Zr3Pb3C4Ge2 (Pmm2) by PET-OMAD-S (machine-learned potential) → energy of formation 0.7 eV/atom
C5Hg2Zr6 (R-3m, No. 166) by r2SCAN meta-GGA → volume 15 Å³/atom